Simulation summary

We ran DFT-r2SCAN on NiNb₄Se₈ in P6₃/mmc and found that its g(E_F) is 0.32 per eV per atom. When YAgSnTe₃ in P2₁/m is calculated with DFT-HSE06, the high-frequency dielectric constant ε_∞ is 12.4, the refractive index is 3.52, the birefringence Δn is 0.440, the reflectivity below the band gap is 0.311 and the electronic polarizability is 34.0 Å³ per formula unit. When Ru-99 Moessbauer spectrometry of TiRuIrGa in F4̄3m is calculated with DFT-r2SCAN, the Ru isomer shift relative to Ru metal is -0.46 mm/s and the eQV_zz(Ru) is 0.00 mm/s. We ran DFT-r2SCAN on CrAu₃ in Pm3̄m and found that its elastic constant C11 is 163 GPa, its elastic constant C12 is 126 GPa and its elastic constant C44 is 34.2 GPa. When Mn2GaS4 in Fd-3m is calculated with DFT-r2SCAN, the partial DOS of Mn 3d states at E_F per eV and Mn atom is 0.35, the partial DOS of Ga 4s states at E_F per eV and Ga atom is 0.019, the partial DOS of Ga 4p states at E_F per eV and Ga atom is 0.017 and the partial DOS of S 3p states at E_F per eV and S atom is 0.37. We ran DD-r²SCANH on AlInGaBAs₄ in Pm and found that its calculated lowest direct band-gap energy E_dir is 1.034 eV. When Cl on O's site next to interstitial H in α-Al2O3 in R-3c is calculated with DFT-HSE06 (remark: at or just beyond a band edge in HSE06), the trap level E_t − E_v (0/2-) is 8.20 eV and the trap depth E_c − E_t (0/2-) is -0.10 eV. We ran r²SCAN+U on La₇AgMn₈O₂₄ in Pm3̄m and found that its density ρ is 6.77 g/cm^3. We ran r²SCAN with HSE06 band edges on N on O's site in Sr2Ge3O8 in C2/m (site 4i at 0.09 0 0.4, in the growth that favours it most) and found that its formation energy (E_F = E_g/2) is 2.88 eV. We ran DFT-r2SCAN on Nb3Ru3Ge2Si in P31m and found that its magnitude of e²qQ/h at the Ru site is 30.8 MHz, its maximum ruthenium nuclear quadrupole resonance (NQR) frequency is 9.18 MHz, its V_zz at the Ge nucleus is 0.28 ×10²¹ V/m², its Ge-site field-gradient asymmetry parameter is 0.00, its magnitude of e²qQ/h at the Ge site is 1.33 MHz and its maximum germanium nuclear quadrupole resonance (NQR) frequency is 0.222 MHz. We ran DFT-r2SCAN on Ho₂SbO₂ in I4/mmm and found that its bulk modulus is 84 GPa. When CrBe12 in I4/mmm is calculated with DFT-r2SCAN, the interband contribution to ε_2 at 0.5 eV is 30, the interband contribution to ε_2 at 0.75 eV is 24, the interband contribution to ε_2 at 1 eV is 30, the interband contribution to ε_2 at 1.25 eV is 26, the interband contribution to ε_2 at 1.5 eV is 24 and the interband contribution to ε_2 at 2 eV is 16.